Calculated properties

Formula  Symmetry  Theory  Result
monoclinic In₂Mg₃Sn₃  C2  r²SCAN  electrons per atom (filled shells, In 5s) 1.5; band centre from the Fermi level (filled shells, In 5s) -5.01 eV; electrons per atom (filled shells, In 5p) 2.3; band centre from the Fermi level (filled shells, In 5p) -3.29 eV; electrons per atom (filled shells, Sn 5s) 1.7; band centre from the Fermi level (filled shells, Sn 5s) -6.97 eV
BaAg3Te3  P63/m  r²SCAN+rVV10  electrons per atom (filled shells, Ag 4d) 9.9; band centre from the Fermi level (filled shells, Ag 4d) -4.31 eV; electrons per atom (filled shells, Ba 5p) 6.0; band centre from the Fermi level (filled shells, Ba 5p) -13.30 eV; electrons per atom (filled shells, Te 5s) 1.9; band centre from the Fermi level (filled shells, Te 5s) -10.87 eV
Zr3NiIr2In2Al  Amm2  r²SCAN  electrons per atom (filled shells, In 5s) 1.1; band centre from the Fermi level (filled shells, In 5s) -6.24 eV; electrons per atom (filled shells, In 5p) 2.4; band centre from the Fermi level (filled shells, In 5p) -2.97 eV; electrons per atom (filled shells, Al 3p) 2.3; band centre from the Fermi level (filled shells, Al 3p) -3.11 eV
monoclinic Br₆FeRu  Cm  r²SCAN+U+rVV10  electrons per atom (filled shells, Fe 3d) 6.1; band centre from the valence band top (filled shells, Fe 3d) -5.66 eV; electrons per atom (filled shells, Ru 4d) 6.7; band centre from the valence band top (filled shells, Ru 4d) -2.90 eV; electrons per atom (filled shells, Br 4p) 5.3; band centre from the valence band top (filled shells, Br 4p) -2.73 eV
trigonal CsF₆NpTl  P312  r²SCAN+U  electrons per atom (filled shells, Cs 5p) 6.0; band centre from the valence band top (filled shells, Cs 5p) -6.71 eV; electrons per atom (filled shells, Tl 6s) 1.9; band centre from the valence band top (filled shells, Tl 6s) -2.95 eV; electrons per atom (filled shells, Tl 6p) 0.3; band centre from the valence band top (filled shells, Tl 6p) -3.98 eV
monoclinic As₄Hf₂NiPd₃Zr  Pm  r²SCAN  electrons per atom (filled shells, Pd 4d) 9.2; band centre from the Fermi level (filled shells, Pd 4d) -3.79 eV; electrons per atom (filled shells, As 4s) 1.5; band centre from the Fermi level (filled shells, As 4s) -12.16 eV; electrons per atom (filled shells, As 4p) 3.7; band centre from the Fermi level (filled shells, As 4p) -4.26 eV
La2ONAt  C2/m  r²SCAN+rVV10  electrons per atom (filled shells, N 2p) 3.9; band centre from the valence band top (filled shells, N 2p) -0.79 eV; electrons per atom (filled shells, At 6p) 5.3; band centre from the valence band top (filled shells, At 6p) -2.65 eV
triclinic C₁₀H₁₆N₄O₂  P1̄  r²SCAN+rVV10  electrons per atom (filled shells, N 2p) 3.6; band centre from the valence band top (filled shells, N 2p) -3.76 eV